DFT results

Crystal & Space group & Theory & Result \\
\hline
In2GaBN4 & Pm, No. 6 & GFN1-xTB (tight binding) & unit-cell volume (8 atoms) 102.8 Å³ \\
La6YAg2 & C2/m, No. 12 & r2SCAN meta-GGA & unit-cell volume 588.8 Å³; number of atoms in the cell 18; volume per atom 32.71 Å³ \\
La2ZnHfO6 & R-3 & r2SCAN meta-GGA & unit-cell volume (hexagonal axes, 30 atoms) 396.0 Å³ \\
EuCd2P2 & P-3m1, No. 164 & revPBE+D3 & unit-cell volume 109.1 Å³; number of formula units Z 1 \\
BiSbSeTe2 & Cm & rev-vdW-DF2 & unit-cell volume (Z = 4) 661.3 Å³ \\
Fr5Br2I3 & C2/m & PET-MAD-S 1.6+D3(BJ) (machine-learned potential) & unit-cell volume (20 atoms) 1101 Å³ \\
Ta4Ni2N & Fd-3m, No. 227 & r2SCAN meta-GGA & unit-cell volume (Z = 16) 1536 Å³; volume per atom 13.71 Å³ \\
CuGe2P3 & Imm2 & DFT (PBEsol) & unit-cell volume (Z = 2) 228.0 Å³ \\
SrGe2 & Cmcm & r2SCAN meta-GGA & unit-cell volume 313.2 Å³; number of atoms in the cell 12 \\
CeCo3B2 & P6/mmm, No. 191 & r2SCAN meta-GGA & unit-cell volume (6 atoms) 65.88 Å³ \\
K15BiO4(PO4)4 & I-4, No. 82 & r2SCAN meta-GGA & unit-cell volume (Z = 2) 1395 Å³; volume per atom 17.44 Å³ \\
NaCa3TaO6 & R-3c, No. 167 & r2SCAN meta-GGA & unit-cell volume (hexagonal axes) 856.0 Å³; number of formula units Z 6 \\
InBN2 & P3m1 & r2SCAN meta-GGA & unit-cell volume 42.02 Å³; number of atoms in the cell 4 \\
NiTe2 & Cmcm, No. 63 & r2SCAN+rVV10 & unit-cell volume 275.5 Å³; number of atoms in the cell 12 \\
Sc2Pt2BiSb & P-4m2, No. 115 & DFT (PBEsol) & unit-cell volume 129.8 Å³; number of atoms in the cell 6 \\
ScInS2 & R-3m, No. 166 & MACE-MPA-0+D3(BJ) (machine-learned potential) & unit-cell volume (hexagonal axes, Z = 3) 261.3 Å³ \\
rock-salt SrO & Fm-3m & HSE06 hybrid DFT & unit-cell volume (Z = 4) 137.9 Å³ \\
Cs5Ni2Au3O10 & P1, No. 1 & r2SCAN+U & unit-cell volume 492.2 Å³; number of formula units Z 1 \\
LiGaSeS & I2_12_12_1, No. 24 & PET-MAD-S 1.6+D3(BJ) (machine-learned potential) & unit-cell volume 338.3 Å³; number of atoms in the cell 16 \\
Sb4P3Se & Pm, No. 6 & PET-OMat-S (machine-learned potential) & unit-cell volume 202.9 Å³; number of atoms in the cell 8; volume per atom 25.36 Å³ \\
La2Fe3Ga9 & Cmcm, No. 63 & r2SCAN meta-GGA & unit-cell volume 982.2 Å³; number of formula units Z 4; volume per atom 17.54 Å³ \\
RbReF5 & P4/mmm, No. 123 & r2SCAN meta-GGA & unit-cell volume (Z = 1) 132.2 Å³ \\
InAs & Pa-3, No. 205 & GFN1-xTB (tight binding) & unit-cell volume (16 atoms) 384.8 Å³ \\
AgAlSiSe4 & I-4, No. 82 & r2SCAN+D3(BJ)+SOC & unit-cell volume (14 atoms) 337.7 Å³ \\